Calculated properties

Q: What does r2SCAN meta-GGA give for Ni$_6$Cu$_5$Zn [Immm]?
A: The ⟨q$_{Bader}$⟩(Ni) is -0.07 e, the ⟨q$_{Bader}$⟩(Cu) is 0.02 e and the ⟨q$_{Bader}$⟩(Zn) is 0.30 e.

Q: What does r2SCAN meta-GGA give for Sc$_4$CuAu$_2$Ga [R$\bar{3}$m]?
A: The ⟨q$_{Bader}$⟩(Sc) is 1.58 e, the ⟨q$_{Bader}$⟩(Cu) is -1.15 e, the ⟨q$_{Bader}$⟩(Au) is -2.02 e and the ⟨q$_{Bader}$⟩(Ga) is -1.12 e.

Q: What does r²SCAN+rVV10 give for C15H13BrN2 [P-1]?
A: The ⟨q$_{Bader}$⟩(C) is 0.13 e, the ⟨q$_{Bader}$⟩(H) is 0.06 e, the ⟨q$_{Bader}$⟩(N) is -1.28 e and the ⟨q$_{Bader}$⟩(Br) is -0.10 e.

Q: What does r2SCAN meta-GGA give for Hf$_2$Cu$_2$Be$_{15}$ [R$\bar{3}$m]?
A: The ⟨q$_{Bader}$⟩(Hf) is 1.43 e and the ⟨q$_{Bader}$⟩(Cu) is -2.14 e.

Q: What does r2SCAN meta-GGA give for Y$_8$CuSe$_4$S$_3$ [R$\bar{3}$m]?
A: The ⟨q$_{Bader}$⟩(Y) is 1.71 e, the ⟨q$_{Bader}$⟩(Cu) is -2.25 e, the ⟨q$_{Bader}$⟩(Se) is -1.56 e and the ⟨q$_{Bader}$⟩(S) is -1.72 e.

Q: What does r²SCAN+rVV10 give for Tl2NbO3F [I4mm]?
A: The ⟨q$_{Bader}$⟩(Tl) is 0.80 e, the ⟨q$_{Bader}$⟩(Nb) is 2.86 e, the ⟨q$_{Bader}$⟩(O) is -1.21 e and the ⟨q$_{Bader}$⟩(F) is -0.83 e.

Q: What does r2SCAN meta-GGA give for RaPt2S4 [P21/m]?
A: The ⟨q$_{Bader}$⟩(Ra) is 1.57 e, the ⟨q$_{Bader}$⟩(Pt) is 0.20 e and the ⟨q$_{Bader}$⟩(S) is -0.49 e.

Q: What does r2SCAN meta-GGA give for LuFeC$_2$ [Amm2]?
A: The ⟨q$_{Bader}$⟩(Lu) is 1.82 e, the ⟨q$_{Bader}$⟩(Fe) is 0.36 e and the ⟨q$_{Bader}$⟩(C) is -1.09 e.

Q: What does r2SCAN meta-GGA give for ScZr$_6$In [P4/mmm]?
A: The ⟨q$_{Bader}$⟩(Sc) is 1.18 e, the ⟨q$_{Bader}$⟩(Zr) is 0.05 e and the ⟨q$_{Bader}$⟩(In) is -1.47 e.

Task: estimate the r2SCAN meta-GGA result for Ba$_3$AuIn$_3$ [C2/m].
Answer: ⟨q$_{Bader}$⟩(Ba) 1.16 e, ⟨q$_{Bader}$⟩(Au) -1.24 e and ⟨q$_{Bader}$⟩(In) -0.75 e

Q: What does r²SCAN+U give for MgV$_2$O$_2$F$_6$ [C2]?
A: The ⟨q$_{Bader}$⟩(Mg) is 1.80 e, the ⟨q$_{Bader}$⟩(V) is 2.30 e, the ⟨q$_{Bader}$⟩(O) is -0.90 e and the ⟨q$_{Bader}$⟩(F) is -0.77 e.

Q: What does r2SCAN meta-GGA give for NaBa$_2$Fe$_2$N$_3$ [C2/c]?
A: The ⟨q$_{Bader}$⟩(Na) is 0.77 e, the ⟨q$_{Bader}$⟩(Ba) is 1.32 e, the ⟨q$_{Bader}$⟩(Fe) is 0.69 e and the ⟨q$_{Bader}$⟩(N) is -1.59 e.

Task: estimate the r2SCAN meta-GGA result for La$_2$FeIrSi$_4$ [Amm2].
Answer: ⟨q$_{Bader}$⟩(La) 1.47 e, ⟨q$_{Bader}$⟩(Fe) -0.06 e, ⟨q$_{Bader}$⟩(Ir) -1.89 e and ⟨q$_{Bader}$⟩(Si) -0.25 e

Task: estimate the r2SCAN meta-GGA result for La$_7$Pd$_2$Zn [P4/mbm].
Answer: ⟨q$_{Bader}$⟩(La) 0.73 e, ⟨q$_{Bader}$⟩(Pd) -1.77 e and ⟨q$_{Bader}$⟩(Zn) -1.56 e

Q: What does r2SCAN meta-GGA give for Zn$_2$GaAl$_2$ [C2/m]?
A: The ⟨q$_{Bader}$⟩(Zn) is -0.30 e, the ⟨q$_{Bader}$⟩(Ga) is -0.39 e and the ⟨q$_{Bader}$⟩(Al) is 0.49 e.

Q: What does r2SCAN meta-GGA give for CaMg$_4$Pt$_2$ [P4$_2$/mnm]?
A: The ⟨q$_{Bader}$⟩(Ca) is 1.43 e, the ⟨q$_{Bader}$⟩(Mg) is 1.43 e and the ⟨q$_{Bader}$⟩(Pt) is -3.57 e.